Computed values

According to PBEsol, Mg2HgZn3S6 in P3m1 has an elastic tensor component C13 of 45.13 GPa, an elastic tensor component C33 of 121.0 GPa, an elastic tensor component C44 of 19.14 GPa, a VRH Poisson's ratio of 0.344, a speed of sound (longitudinal, polycrystalline) of 4.850 km s⁻¹ and a polycrystalline shear wave velocity of 2.366 km s⁻¹.
At the PBEsol level, Zn4HgS5 in R3m shows an elastic tensor component C13 of 47.89 GPa, an elastic tensor component C33 of 138.0 GPa, an elastic tensor component C44 of 25.61 GPa, a VRH Poisson's ratio of 0.325, a speed of sound (longitudinal, polycrystalline) of 4.701 km s⁻¹ and a polycrystalline shear wave velocity of 2.392 km s⁻¹.
According to PBEsol, Ga2CS in I-42d has an elastic tensor component C13 of 84.75 GPa, an elastic tensor component C33 of 170.8 GPa, an elastic tensor component C44 of 89.71 GPa, a VRH Poisson's ratio of 0.254, a speed of sound (longitudinal, polycrystalline) of 6.433 km s⁻¹ and a polycrystalline shear wave velocity of 3.694 km s⁻¹.
According to BEEF-vdW, CaBiAsO6 in P312 has an elastic tensor component C13 of 41.95 GPa, an elastic tensor component C33 of 107.1 GPa, an elastic tensor component C44 of 36.49 GPa, a VRH Poisson's ratio of 0.283, a speed of sound (longitudinal, polycrystalline) of 5.205 km s⁻¹ and a polycrystalline shear wave velocity of 2.861 km s⁻¹.
According to PBEsol, MgInAlTe4 in I-4 has an elastic tensor component C13 of 21.33 GPa, an elastic tensor component C33 of 41.10 GPa, an elastic tensor component C44 of 20.63 GPa, a VRH Poisson's ratio of 0.268, a speed of sound (longitudinal, polycrystalline) of 3.103 km s⁻¹ and a polycrystalline shear wave velocity of 1.746 km s⁻¹.
At the PBEsol level, Sc2MnIr2NiAl2 in P-4m2 shows an elastic tensor component C13 of 137.7 GPa, an elastic tensor component C33 of 173.7 GPa, an elastic tensor component C44 of 94.90 GPa, a maximum local spin moment of 1.987 μB, a VRH Poisson's ratio of 0.328 and a speed of sound (longitudinal, polycrystalline) of 5.097 km s⁻¹.
At the PBEsol level, EuCuCoP2 in I-4m2 shows an elastic tensor component C13 of 86.12 GPa, an elastic tensor component C33 of 185.1 GPa, an elastic tensor component C44 of 96.44 GPa, a maximum local spin moment of 6.577 μB, a VRH Poisson's ratio of 0.241 and a speed of sound (longitudinal, polycrystalline) of 5.424 km s⁻¹.
At the HSE12s level, Sc2ZrIn in P4/mmm shows an elastic tensor component C13 of 66.63 GPa, an elastic tensor component C33 of 87.88 GPa, an elastic tensor component C44 of 84.34 GPa, a VRH Poisson's ratio of 0.248, a speed of sound (longitudinal, polycrystalline) of 5.107 km s⁻¹ and a polycrystalline shear wave velocity of 2.955 km s⁻¹.